Computed values

With PBEsol, we obtain for Sn2GeSe3 in P3m1 a volume of the unit cell of 148.3 Å³ and a number of formula units Z of 1.

Calculations on monoclinic Cl6Na2RbSc in #5 with r²SCAN+rVV10 yield a volume of the unit cell (Z = 2) of 601.0 Å³ and a volume per atom of 30.05 Å³.

Calculations on tetragonal Fe5Mn2Zn in #139 with HSE12 (remark: doubtful: it relaxed to a cell whose proportions differ from the given one's by over 8%) yield a volume of the unit cell (16 atoms) of 228.8 Å³.

Calculations on tetragonal AgBr4Cs5 in #139 with PBEsol yield a unit cell volume of 945.0 Å³, a number of formula units Z of 2 and a volume per atom of 47.25 Å³.

With r²SCAN, we obtain for tetragonal CoLi3Ni12 in #123 a unit cell volume (16 atoms) of 168.6 Å³.

With r²SCAN+U, we obtain for triclinic O12Pu6V in #2 a conventional cell volume (19 atoms) of 271.5 Å³.

Calculations on monoclinic As6InSi18 in #12 with r²SCAN yield a cell volume of 1167 Å³ and a number of formula units Z of 2.

With r²SCAN+rVV10, we obtain for monoclinic PtSeTa2Te5 in #8 a unit cell volume (18 atoms) of 482.5 Å³ and a volume per atom of 26.81 Å³.